{"formula": "LiMnCl3", "sg": "P1", "xc": "r²SCAN", "maximum local magnetic moment [μ_B]": 4.42, "volume magnetization μ0M [T]": 0.28, "FM stabilisation energy against the most favourable competing order [meV per magnetic atom]": -27}
{"formula": "CoMnSi", "sg": "P4/nmm, tetragonal", "expt.": "CoMnSi (TiNiSi type, Pnma): ordered moment 3 μB (for Mn, approximate)", "xc": "r²SCAN", "maximum local magnetic moment [μ_B]": 3.61, "volume magnetization μ0M [T]": 0.00, "abs((N_↑ − N_↓)/(N_↑ + N_↓)) at EF [%]": 0.0, "FM stabilisation energy against the most favourable competing order [meV per magnetic atom]": -76}
{"formula": "FeCu₂AgBa₄O₈", "sg": "P4₂/mmc, tetragonal", "xc": "r²SCAN+U", "maximum local magnetic moment [μ_B]": 3.88, "volume magnetization μ0M [T]": 0.00, "FM stabilisation energy against the most favourable competing order [meV per magnetic atom]": -70}
{"formula": "PtK₃H₆", "sg": "P3̄m1, trigonal", "xc": "GGA-PBEsol", "maximum local magnetic moment [μ_B]": 0.03, "volume magnetization μ0M [T]": 0.05, "abs((N_↑ − N_↓)/(N_↑ + N_↓)) at EF [%]": 29}
{"formula": "Cu3Mn3O8", "sg": "Imm2", "xc": "r²SCAN+U", "maximum local magnetic moment [μ_B]": 3.88, "volume magnetization μ0M [T]": 0.64, "abs((N_↑ − N_↓)/(N_↑ + N_↓)) at EF [%]": 100, "FM stabilisation energy against the most favourable competing order [meV per magnetic atom]": 36}
{"formula": "CoMnAs", "sg": "P6̄2m, hexagonal", "xc": "r²SCAN+rVV10", "remark": "the magnetic order is undecided", "maximum local magnetic moment [μ_B]": 3.63, "volume magnetization μ0M [T]": 1.27, "abs((N_↑ − N_↓)/(N_↑ + N_↓)) at EF [%]": 11, "FM stabilisation energy against the most favourable competing order [meV per magnetic atom]": 10}
{"formula": "VFe₂AgO₆", "sg": "C2, monoclinic", "xc": "GGA-PBE", "maximum local magnetic moment [μ_B]": 3.20, "volume magnetization μ0M [T]": 0.00, "FM stabilisation energy against the most favourable competing order [meV per magnetic atom]": -478}
{"formula": "FeMnO₂", "sg": "P3̄m1, trigonal", "xc": "r²SCAN+U+rVV10", "maximum local magnetic moment [μ_B]": 4.20, "volume magnetization μ0M [T]": 0.00}
{"formula": "MnNiP", "sg": "P-62m", "xc": "r²SCAN+rVV10", "maximum local magnetic moment [μ_B]": 3.19, "volume magnetization μ0M [T]": 0.00, "abs((N_↑ − N_↓)/(N_↑ + N_↓)) at EF [%]": 0.0, "FM stabilisation energy against the most favourable competing order [meV per magnetic atom]": -62}
{"formula": "MnNi₃O₄", "sg": "Pm3̄m, cubic", "xc": "r²SCAN+U", "maximum local magnetic moment [μ_B]": 4.16, "volume magnetization μ0M [T]": 0.00, "FM stabilisation energy against the most favourable competing order [meV per magnetic atom]": -84}
{"formula": "γ-Ti₃O₅", "xc": "r²SCAN+U", "maximum local magnetic moment [μ_B]": 0.61, "volume magnetization μ0M [T]": 0.27}
{"formula": "MnBi₂Tl₂Se₅", "sg": "R3̄m, rhombohedral", "xc": "r²SCAN+rVV10", "remark": "the magnetic order is undecided", "maximum local magnetic moment [μ_B]": 4.44, "volume magnetization μ0M [T]": 0.00, "abs((N_↑ − N_↓)/(N_↑ + N_↓)) at EF [%]": 0.0, "FM stabilisation energy against the most favourable competing order [meV per magnetic atom]": -1}
{"formula": "Mg3Co5B2", "sg": "Pbam", "xc": "r²SCAN", "maximum local magnetic moment [μ_B]": 1.36, "volume magnetization μ0M [T]": 0.00, "abs((N_↑ − N_↓)/(N_↑ + N_↓)) at EF [%]": 0.0}
{"formula": "Co₂O₅S", "sg": "I4₁/amd, tetragonal", "xc": "r²SCAN+rVV10", "maximum local magnetic moment [μ_B]": 2.52}
{"formula": "AuCu₄U", "sg": "F4̄3m, cubic", "xc": "r²SCAN", "maximum local magnetic moment [μ_B]": 2.25, "volume magnetization μ0M [T]": 0.00, "abs((N_↑ − N_↓)/(N_↑ + N_↓)) at EF [%]": 0.0, "FM stabilisation energy against the most favourable competing order [meV per magnetic atom]": -52}
{"formula": "MnSn2F6", "sg": "P21/c", "xc": "GGA-PBEsol", "maximum local magnetic moment [μ_B]": 4.12, "volume magnetization μ0M [T]": 0.00, "FM stabilisation energy against the most favourable competing order [meV per magnetic atom]": -2}